We ran DFT-r2SCAN on Ir3InB (Pm-3m) and found that its reflectance trough wavelength is 630 nm and its R$_{min}$ at the reflectivity dip is 49 %.

We ran DFT-HSE06 on IrNiO$_{4}$ (I4$_{1}$md, tetragonal) and found that its calculated bandgap energy is 0.00 eV.

We ran DFT-r2SCAN on SnAu$_{4}$Sb (C2/m, monoclinic) and found that its principal EFG component V$_{zz}$ at the Sn site is 9.67 ×10²¹ V/m², its EFG asymmetry parameter η at the Sn site is 0.21, its principal EFG component V$_{zz}$ at the Sb site is -2.87 ×10²¹ V/m², its EFG asymmetry parameter η at the Sb site is 0.75, its modulus of the antimony nuclear quadrupole coupling e²Qq/h is 37.7 MHz and its Sb NQR frequency ν$_{NQR}$ (highest line) is 10.4 MHz.

We ran rVV10 on C$_{2}$F$_{6}$S (P2$_{1}$/m, monoclinic) (under 1 GPa pressure) and found that its lowest Γ-point phonon frequency excluding acoustic modes (imaginary reported as negative) is -27.59 cm⁻¹.

We ran DFT-r2SCAN on Sr$_{2}$P$_{2}$O$_{7}$ (C2/m, monoclinic) and found that its effective mass of holes in the b direction is 2.3 m_0, its effective mass of holes along c* is 2.7 m_0 and its hole effective mass along [100] is 13 m_0.

We ran DFT-r2SCAN on a neutral Mg monovacancy (VMg) in SnMg$_{2}$SiP$_{4}$ (I-4, tetragonal) (Wyckoff position 2c at (0, 0.5, 0.25), Mg-rich limit) and found that its unrelaxed defect formation energy is 4.49 eV and its change in total magnetic moment is 0.0 Bohr magnetons.

When Ga3PAs2 (Imm2) (on the lattice of In3PAs2) is calculated with DFT-r2SCAN, the ⟨d$_{NN}$⟩ is 2.580 Å and the average Ga-site bond length (4 nearest neighbors) is 2.616 Å.

When NiCoZn$_{2}$ (C2/m, monoclinic) is calculated with SevenNet-l3i5 (machine-learned potential), the incompressibility is 126 GPa.

When InPdLa (P-62m, hexagonal) is calculated with DFT-r2SCAN, the plasma frequency is 3.29 eV, the rms Fermi velocity ⟨v_F²⟩^(1/2) is 3.14 ×10⁵ m/s, the bulk resistivity × electron mean free path is 17.4 ×10⁻¹⁶ Ω m², the smallest intraband plasma frequency is 2.81 eV, the Drude plasma energy (maximum over directions) is 4.08 eV and the electrical resistivity times electron mean free path (ρ·λ) for transport along the best axis is 10.8 ×10⁻¹⁶ Ω m².

When La$_{4}$GeS$_{3}$ (I4/mmm, tetragonal) is calculated with r2SCAN+rVV10 (remark: metallic, and in good metals electrons carry most of the heat), the B/G ratio is 1.75, the v$_{l}$ is 4.93 km/s, the shear sound velocity is 2.81 km/s, the average elastic wave velocity v$_{m}$ is 3.12 km/s, the Debye temperature is 311 K and the κ$_{min}$ is 0.66 W/mK.

We ran DFT-r2SCAN on TaScPtO$_{6}$ (P4$_{2}$nm, tetragonal) (calculated at 300 K) and found that its κ$_{L}$ is 15 W/mK, its lattice thermal conductivity without isotope scattering is 15 W/mK, its lattice thermal conductivity κ$_{L}$ for 100 nm grains is 7.7 W/mK, its lattice thermal diffusivity α$_{L}$ is 5.8 mm²/s, its constant-volume heat capacity is 2.65 MJ/(m³ K) and its heat-capacity-weighted anharmonic linewidth-to-frequency ratio in percent is 1.2.

When PdCs$_{2}$Br$_{3}$F (Amm2, orthorhombic) is calculated with r2SCAN+rVV10, the 2p-projected electron count per F site in the occupied bands is 5.7 and the F 2p-band center vs. VBM (occupied states) is -3.42 eV.

When YAl3C3 (P63/mmc) is calculated with r2SCAN + SOC (remark: The undoped crystal's own electrons and holes change the coefficient by 10 μV/K or more up to 10¹⁸ per cm³ at 300 K, up to 10¹⁹ at 600 K and up to 10²⁰ at 900 K, and the second set's often at heavier doping and lower temperature too. Those values, of which some even have their sign reversed, hang on the gap, and on giving electrons and holes the same relaxation time. r2SCAN usually makes a gap too narrow. HSE06 gives these bands a gap of 0.60 eV), the thermopower of the undoped material at room temperature assuming DOS-proportional scattering is 118 μV/K, the thermopower of the undoped material at 600 K assuming DOS-proportional scattering is 39 μV/K and the thermopower of the undoped material at 900 K assuming DOS-proportional scattering is -4 μV/K.

When AlTl$_{2}$NaF$_{6}$ (Fm-3m, cubic) is calculated with BLYP, the lowest Γ-point phonon frequency excluding acoustic modes (imaginary reported as negative) is 55.06 cm⁻¹.

When LiOsO3 (R-3c) is calculated with DFT-HSE06, the high-frequency dielectric constant ε$_{∞}$ is 9.94, the refr. index is 3.15, the birefringence is 0.197, the optical reflectivity at photon energies below E$_{g}$ is 0.269 and the optical polarizability is 8.82 Å³ per formula unit.

We ran DFT-r2SCAN on Ta4V2Ga3C3 (C2/c) and found that its d$_{NN}$(V–C) is 2.06 Å, its d$_{NN}$(Ta–C) is 2.15 Å and its d$_{NN}$(V–Ga) is 2.72 Å.